We ran SevenNet-l3i5 (machine-learned potential) on ilmenite-type GeMnO3 [R-3] (remark: not the ground state) and found that its volume of the unit cell (hexagonal axes, 30 atoms) is 327.4 Å³.
When Ta4MnC5 [R-3m] is calculated with DFT (r2SCAN), the volume of the unit cell (hexagonal axes) is 319.8 Å³ and the number of formula units Z is 3.
We ran PET-OMAD-S (machine-learned potential) on ZrAuIn [P-42m] and found that its volume of the unit cell (12 atoms) is 273.1 Å³.
When Sc2In3Ga3O12 [R3] is calculated with DFT (PBEsol), the volume of the unit cell (hexagonal axes, 60 atoms) is 677.5 Å³ and the volume per atom is 11.29 Å³.
When SrCuSeF [P4/nmm] is calculated with hybrid DFT (HSE06), the volume of the unit cell (8 atoms) is 147.8 Å³.
When Al5P2AsSb2 [P1] is calculated with PET-OMAD-S (machine-learned potential), the volume of the unit cell is 480.5 Å³, the number of atoms in the cell is 20 and the volume per atom is 24.02 Å³.
When Ta2C [R-3m] is calculated with r2SCAN+D3(BJ)+SOC, the volume of the unit cell (hexagonal axes) is 123.8 Å³, the number of formula units Z is 3 and the volume per atom is 13.75 Å³.
We ran DFT (PBE) on TaN [P63/mmc] and found that its volume of the unit cell (4 atoms) is 43.62 Å³.
We ran DFT (r2SCAN) on KBa7Ni9Ru3Zn4GeAs15 [Pmm2] and found that its volume of the unit cell is 846.8 Å³ and its number of formula units Z is 1.
When ScCu2 [I4/mmm] is calculated with DFT (PBE), the volume of the unit cell (6 atoms) is 91.74 Å³.
We ran DFT (PBEsol) on MgZn4S4Se [R3m] and found that its volume of the unit cell (hexagonal axes) is 615.4 Å³ and its number of formula units Z is 3.
We ran r2SCAN+rVV10 on Mo2Re3O2N8H5 [Cm] and found that its volume of the unit cell (40 atoms) is 364.4 Å³.
When LaRh2O6 [P-31m] is calculated with DFT (PBEsol), the volume of the unit cell (Z = 1) is 118.6 Å³.
We ran r2SCAN+rVV10 on Y5Au2Bi [I4/mcm] and found that its volume of the unit cell (32 atoms) is 856.3 Å³.
When LiAuSn [P63/mmc] is calculated with WC, the volume of the unit cell is 115.6 Å³ and the number of atoms in the cell is 6.
When AgGaSiSe4 [I-4] is calculated with DFT (r2SCAN), the volume of the unit cell (Z = 2) is 347.6 Å³.
When Ta3W3Ru2 [Immm] is calculated with MACE-MPA-0 (machine-learned potential), the volume of the unit cell (Z = 2) is 259.2 Å³.
We ran r2SCAN+rVV10 on Au3ZnAl2 [P4/mmm] and found that its volume of the unit cell (Z = 1) is 94.48 Å³ and its volume per atom is 15.75 Å³.
We ran PET-OMat-S (machine-learned potential) on B2AsSb [R3m] and found that its volume of the unit cell (hexagonal axes, Z = 3) is 194.6 Å³.
When V2CGe [R3m] is calculated with DFT (r2SCAN), the volume of the unit cell (hexagonal axes, Z = 3) is 140.3 Å³.
We ran HISS on RhGe2 [I4/mcm] and found that its volume of the unit cell is 182.5 Å³, its number of formula units Z is 4 and its volume per atom is 15.21 Å³.
We ran DFT (r2SCAN) on ScAgSnS3 [Cmc21] and found that its volume of the unit cell is 543.4 Å³, its number of atoms in the cell is 24 and its volume per atom is 22.64 Å³.
We ran r2SCAN+D4 on Cu2GeTe3 [Imm2] and found that its volume of the unit cell is 317.4 Å³ and its number of atoms in the cell is 12.
When Pt [I4/mmm] is calculated with HISS, the volume of the unit cell is 30.28 Å³ and the number of atoms in the cell is 2.
We ran vdW-DF-cx on TlSe-type InGaSe2 [I4/mcm] and found that its volume of the unit cell (16 atoms) is 396.3 Å³.
When PrNiSn3 [Cmmm] is calculated with DFT (r2SCAN), the volume of the unit cell (Z = 4) is 479.2 Å³.
When Mn3Ta2O8 [I41/a] is calculated with r2SCAN0, the volume of the unit cell is 1228 Å³, the number of formula units Z is 8 and the volume per atom is 11.81 Å³.
When Mn2Fe4PdPtCo4 [C2/m] is calculated with DFT (PBEsol), the volume of the unit cell is 290.4 Å³, the number of formula units Z is 2 and the volume per atom is 12.10 Å³.
We ran DFT (PBEsol) on TmCsTe2 [R-3m] and found that its volume of the unit cell (hexagonal axes) is 454.4 Å³, its number of atoms in the cell is 12 and its volume per atom is 37.87 Å³.
We ran DFT (r2SCAN) on Nb6RuAu [Pm-3] and found that its volume of the unit cell is 138.9 Å³ and its number of atoms in the cell is 8.
When ScZn3 [P63/mmc] is calculated with SevenNet-0 (machine-learned potential), the volume of the unit cell is 134.5 Å³ and the number of atoms in the cell is 8.
When Ga2Al3NP4 [R3m] is calculated with SevenNet-l3i5 (machine-learned potential), the volume of the unit cell (hexagonal axes) is 554.6 Å³ and the number of formula units Z is 3.